{"compound": "ZnFeSi₄O₁₀", "space_group": "P4/ncc, tetragonal", "method": "r²SCAN+U", "n(Zn 3d) per atom summed over filled states": 10, "centroid of the occupied Zn 3d PDOS (E_VBM = 0) [eV]": -5.11, "n(Fe 3d) per atom summed over filled states": 6.1, "centroid of the occupied Fe 3d PDOS (E_VBM = 0) [eV]": -3.24, "n(Si 3p) per atom summed over filled states": 0.9, "centroid of the occupied Si 3p PDOS (E_VBM = 0) [eV]": -6.06}
{"compound": "BaBiMgF7", "space_group": "P21/c", "method": "r2SCAN meta-GGA", "n(F 2p) per atom summed over filled states": 5.7, "centroid of the occupied F 2p PDOS (E_VBM = 0) [eV]": -2.30}
{"compound": "Na₄CaGe₂Se₆", "space_group": "C2, monoclinic", "method": "r²SCAN+rVV10", "n(Ge 4s) per atom summed over filled states": 1.3, "centroid of the occupied Ge 4s PDOS (E_VBM = 0) [eV]": -8.86, "n(Ge 4p) per atom summed over filled states": 2.4, "n(Se 4p) per atom summed over filled states": 4.9, "centroid of the occupied Se 4p PDOS (E_VBM = 0) [eV]": -1.52}
{"compound": "C₈H₁₆O₆S₄Sn", "space_group": "C2/c, monoclinic", "method": "r²SCAN+rVV10", "n(C 2p) per atom summed over filled states": 2.9, "centroid of the occupied C 2p PDOS (E_VBM = 0) [eV]": -5.27, "n(O 2p) per atom summed over filled states": 4.7, "centroid of the occupied O 2p PDOS (E_VBM = 0) [eV]": -3.56, "n(S 3p) per atom summed over filled states": 3.5, "centroid of the occupied S 3p PDOS (E_VBM = 0) [eV]": -2.78}
{"compound": "Rh₂Zn₆Ga", "space_group": "C2/m, monoclinic", "method": "r2SCAN meta-GGA", "n(Ga 4p) per atom summed over filled states": 2.8, "band center ε_4p − EF of occupied Ga states [eV]": -4.46}
{"compound": "Rb₃Y(IO₃)₆", "space_group": "P-1, triclinic", "method": "r2SCAN meta-GGA", "n(Rb 4p) per atom summed over filled states": 6.0, "centroid of the occupied Rb 4p PDOS (E_VBM = 0) [eV]": -8.51, "n(Y 4d) per atom summed over filled states": 1.2, "centroid of the occupied Y 4d PDOS (E_VBM = 0) [eV]": -3.25, "n(I 5p) per atom summed over filled states": 2.2, "centroid of the occupied I 5p PDOS (E_VBM = 0) [eV]": -5.00}
{"compound": "Mg₃Pd₆Pt", "space_group": "P2₁/m, monoclinic", "method": "r2SCAN meta-GGA", "n(Pd 4d) per atom summed over filled states": 9.5, "band center ε_4d − EF of occupied Pd states [eV]": -2.63, "n(Pt 5d) per atom summed over filled states": 9.1, "band center ε_5d − EF of occupied Pt states [eV]": -2.87}
{"compound": "RhCu₂Sn₄", "space_group": "R-3m, rhombohedral", "method": "r2SCAN meta-GGA", "n(Sn 5p) per atom summed over filled states": 2.6, "band center ε_5p − EF of occupied Sn states [eV]": -3.51}
{"compound": "antiperovskite Lu₃InN", "space_group": "Pm-3m, cubic", "method": "r2SCAN meta-GGA", "n(In 5p) per atom summed over filled states": 2.5, "band center ε_5p − EF of occupied In states [eV]": -2.34, "n(N 2p) per atom summed over filled states": 4.1, "band center ε_2p − EF of occupied N states [eV]": -4.68}
{"compound": "C₈H₁₄N₂O₉Sr", "space_group": "C2/c, monoclinic", "method": "r²SCAN+rVV10", "n(C 2p) per atom summed over filled states": 2.3, "centroid of the occupied C 2p PDOS (E_VBM = 0) [eV]": -5.51, "n(O 2p) per atom summed over filled states": 4.8, "centroid of the occupied O 2p PDOS (E_VBM = 0) [eV]": -2.92, "n(N 2p) per atom summed over filled states": 3.1, "centroid of the occupied N 2p PDOS (E_VBM = 0) [eV]": -4.63}
{"compound": "Sc4IrZn2Ga", "space_group": "R-3m", "method": "r2SCAN meta-GGA", "n(Ga 4s) per atom summed over filled states": 1.3, "band center ε_4s − EF of occupied Ga states [eV]": -6.62, "n(Ga 4p) per atom summed over filled states": 3.0, "band center ε_4p − EF of occupied Ga states [eV]": -2.31}
{"compound": "MnPd₂Te₆", "space_group": "C2/m, monoclinic", "method": "r²SCAN+rVV10", "n(Mn 3d) per atom summed over filled states": 5.5, "band center ε_3d − EF of occupied Mn states [eV]": -3.49, "n(Pd 4d) per atom summed over filled states": 9.1, "band center ε_4d − EF of occupied Pd states [eV]": -4.04, "n(Te 5s) per atom summed over filled states": 1.9, "band center ε_5s − EF of occupied Te states [eV]": -11.53}
{"compound": "CuSe₂Cl", "space_group": "P2₁/c, monoclinic", "method": "r²SCAN+rVV10", "n(Cu 3d) per atom summed over filled states": 9.7, "centroid of the occupied Cu 3d PDOS (E_VBM = 0) [eV]": -1.55, "n(Se 4p) per atom summed over filled states": 4.1, "centroid of the occupied Se 4p PDOS (E_VBM = 0) [eV]": -3.90, "n(Cl 3p) per atom summed over filled states": 5.6, "centroid of the occupied Cl 3p PDOS (E_VBM = 0) [eV]": -3.30}
{"compound": "Na₂CaRuCl₈", "space_group": "P2/m, monoclinic", "method": "r²SCAN+rVV10", "n(Ru 4d) per atom summed over filled states": 6.3, "centroid of the occupied Ru 4d PDOS (E_VBM = 0) [eV]": -3.16, "n(Cl 3p) per atom summed over filled states": 5.5, "centroid of the occupied Cl 3p PDOS (E_VBM = 0) [eV]": -2.11}
{"compound": "WTeSe", "space_group": "P-3m1, trigonal", "method": "r²SCAN+rVV10", "n(Se 4p) per atom summed over filled states": 4.3, "centroid of the occupied Se 4p PDOS (E_VBM = 0) [eV]": -4.05}
{"compound": "VMoRh₆", "space_group": "P4/mmm, tetragonal", "method": "r2SCAN meta-GGA", "n(V 3d) per atom summed over filled states": 3.7, "band center ε_3d − EF of occupied V states [eV]": -2.55, "n(Mo 4d) per atom summed over filled states": 5.0, "band center ε_4d − EF of occupied Mo states [eV]": -3.55, "n(Rh 4d) per atom summed over filled states": 8.2, "band center ε_4d − EF of occupied Rh states [eV]": -3.35}
{"compound": "BaNiSn₃", "space_group": "I4mm, tetragonal", "method": "r2SCAN meta-GGA", "n(Ba 5p) per atom summed over filled states": 6.0, "band center ε_5p − EF of occupied Ba states [eV]": -13.78, "n(Ni 3d) per atom summed over filled states": 9.0, "band center ε_3d − EF of occupied Ni states [eV]": -1.80, "n(Sn 5s) per atom summed over filled states": 1.6, "band center ε_5s − EF of occupied Sn states [eV]": -7.21}
{"compound": "C₅H₈N₂O₃", "space_group": "P2₁, monoclinic", "method": "r²SCAN+rVV10", "n(C 2p) per atom summed over filled states": 2.4, "centroid of the occupied C 2p PDOS (E_VBM = 0) [eV]": -5.50, "n(H 1s) per atom summed over filled states": 0.6, "centroid of the occupied H 1s PDOS (E_VBM = 0) [eV]": -5.69, "n(O 2p) per atom summed over filled states": 4.7, "centroid of the occupied O 2p PDOS (E_VBM = 0) [eV]": -3.01}
{"compound": "Sr₃UZr₂N₆", "space_group": "C2/m, monoclinic", "method": "r2SCAN meta-GGA", "n(U 6d) per atom summed over filled states": 1.9, "band center ε_6d − EF of occupied U states [eV]": -4.34, "n(U 5f) per atom summed over filled states": 2.7, "band center ε_5f − EF of occupied U states [eV]": -2.15, "n(Zr 4d) per atom summed over filled states": 2.1, "band center ε_4d − EF of occupied Zr states [eV]": -3.92}
{"compound": "Zr₂RhIrGe₂", "space_group": "Pmc2₁, orthorhombic", "method": "r2SCAN meta-GGA", "n(Ge 4s) per atom summed over filled states": 1.3, "band center ε_4s − EF of occupied Ge states [eV]": -9.72, "n(Ge 4p) per atom summed over filled states": 3.0, "band center ε_4p − EF of occupied Ge states [eV]": -3.80}
{"compound": "La2PdPt4Zn3", "space_group": "P-4m2", "method": "r2SCAN meta-GGA", "n(La 5d) per atom summed over filled states": 2.2, "band center ε_5d − EF of occupied La states [eV]": -3.03, "n(La 4f) per atom summed over filled states": 0.2, "band center ε_4f − EF of occupied La states [eV]": -2.30, "n(Pd 4d) per atom summed over filled states": 9.4, "band center ε_4d − EF of occupied Pd states [eV]": -2.73}
{"compound": "Ti2FeNiIr2Ga2", "space_group": "P-4m2", "method": "r2SCAN meta-GGA", "n(Ti 3d) per atom summed over filled states": 2.9, "band center ε_3d − EF of occupied Ti states [eV]": -2.73, "n(Fe 3d) per atom summed over filled states": 6.9, "band center ε_3d − EF of occupied Fe states [eV]": -1.93, "n(Ni 3d) per atom summed over filled states": 8.9, "band center ε_3d − EF of occupied Ni states [eV]": -2.15}
{"compound": "Ru₄Ga₃Sn", "space_group": "P4/mmm, tetragonal", "method": "r2SCAN meta-GGA", "n(Ru 4d) per atom summed over filled states": 7.5, "band center ε_4d − EF of occupied Ru states [eV]": -2.03, "n(Ga 4s) per atom summed over filled states": 1.0, "band center ε_4s − EF of occupied Ga states [eV]": -7.42, "n(Ga 4p) per atom summed over filled states": 2.0, "band center ε_4p − EF of occupied Ga states [eV]": -3.96}
{"compound": "C₁₄H₆Cl₂F₄N₆", "space_group": "P2₁/c, monoclinic", "method": "r²SCAN+rVV10", "n(Cl 3p) per atom summed over filled states": 5.0, "centroid of the occupied Cl 3p PDOS (E_VBM = 0) [eV]": -3.70, "n(F 2p) per atom summed over filled states": 5.2, "centroid of the occupied F 2p PDOS (E_VBM = 0) [eV]": -6.50}
{"compound": "TlMn(SeO₄)₂", "space_group": "C2/m, monoclinic", "method": "r2SCAN meta-GGA", "n(Se 4p) per atom summed over filled states": 1.4, "centroid of the occupied Se 4p PDOS (E_VBM = 0) [eV]": -6.63, "n(O 2p) per atom summed over filled states": 4.9, "centroid of the occupied O 2p PDOS (E_VBM = 0) [eV]": -3.59}
{"compound": "Y₂Sc₄Al₃N₃", "space_group": "C2/c, monoclinic", "method": "r2SCAN meta-GGA", "n(Y 4d) per atom summed over filled states": 1.8, "band center ε_4d − EF of occupied Y states [eV]": -2.34, "n(Sc 3d) per atom summed over filled states": 1.6, "band center ε_3d − EF of occupied Sc states [eV]": -2.48, "n(Al 3p) per atom summed over filled states": 2.5, "band center ε_3p − EF of occupied Al states [eV]": -2.31}
{"compound": "Li4CrTi3S8", "space_group": "Cm", "method": "r2SCAN meta-GGA", "n(Cr 3d) per atom summed over filled states": 4.7, "centroid of the occupied Cr 3d PDOS (E_VBM = 0) [eV]": -3.41, "n(Ti 3d) per atom summed over filled states": 2.7, "centroid of the occupied Ti 3d PDOS (E_VBM = 0) [eV]": -2.91, "n(S 3p) per atom summed over filled states": 4.9, "centroid of the occupied S 3p PDOS (E_VBM = 0) [eV]": -3.90}
{"compound": "Au₂GaBi₂", "space_group": "C2/m, monoclinic", "method": "r2SCAN meta-GGA", "n(Au 5d) per atom summed over filled states": 9.6, "band center ε_5d − EF of occupied Au states [eV]": -4.95, "n(Ga 4s) per atom summed over filled states": 1.4, "band center ε_4s − EF of occupied Ga states [eV]": -6.30, "n(Ga 4p) per atom summed over filled states": 2.1, "band center ε_4p − EF of occupied Ga states [eV]": -4.07}
{"compound": "PuIBrF", "space_group": "R3m", "method": "r²SCAN+rVV10", "n(Pu 6d) per atom summed over filled states": 1.3, "centroid of the occupied Pu 6d PDOS (E_VBM = 0) [eV]": -4.02, "n(Pu 5f) per atom summed over filled states": 5.2, "centroid of the occupied Pu 5f PDOS (E_VBM = 0) [eV]": -1.00, "n(I 5p) per atom summed over filled states": 5.1, "centroid of the occupied I 5p PDOS (E_VBM = 0) [eV]": -2.24}
{"compound": "LaPtZn₃", "space_group": "Cmcm, orthorhombic", "method": "r2SCAN meta-GGA", "n(La 5d) per atom summed over filled states": 2.6, "band center ε_5d − EF of occupied La states [eV]": -2.41, "n(La 4f) per atom summed over filled states": 0.2, "band center ε_4f − EF of occupied La states [eV]": -1.81, "n(Pt 5d) per atom summed over filled states": 9.2, "band center ε_5d − EF of occupied Pt states [eV]": -3.37}
{"compound": "Ba₃Sn₂As₄", "space_group": "P2₁/c, monoclinic", "method": "r²SCAN+rVV10", "n(Ba 5p) per atom summed over filled states": 6.0, "centroid of the occupied Ba 5p PDOS (E_VBM = 0) [eV]": -13.09, "n(Sn 5s) per atom summed over filled states": 1.3, "centroid of the occupied Sn 5s PDOS (E_VBM = 0) [eV]": -7.60, "n(Sn 5p) per atom summed over filled states": 2.4, "n(As 4s) per atom summed over filled states": 1.7}
{"compound": "Pb₅Ga₂Cl₁₂", "space_group": "C2/m, monoclinic", "method": "r²SCAN+rVV10", "n(Cl 3p) per atom summed over filled states": 5.4, "centroid of the occupied Cl 3p PDOS (E_VBM = 0) [eV]": -3.20}